Computed values

| crystal | space group | case | functional | direction-averaged lattice thermal conductivity at 300 K from the phonon BTE with a machine-learning interatomic potential [W/(m·K)] | average lattice thermal conductivity without isotope scattering at 300 K from the Boltzmann transport equation with a machine-learned interatomic potential [W/(m·K)] | mean relative phonon linewidth at 300 K (BTE, machine-learning potential) [%] | coherence fraction κ_C/κ_L at 300 K (MLIP, BTE) [%] | τ_4ph⁻¹/τ_tot⁻¹ for heat-carrying phonons at T = 300 K (machine-learned potential, Boltzmann equation) [%] | phonon MFP at 50% of cumulative κ_L at 300 K from the Boltzmann transport equation with an MLIP [nm] |
|---|---|---|---|---|---|---|---|---|---|
| Hg3BeTe4 | I-42m, tetragonal | temperature: 300 | Boltzmann equation in PET-MAD, on a structure that the potential relaxed and DFT didn't | 1.15 | 1.15 | 4.46 | 7.00 | 27.2 | 116.5 |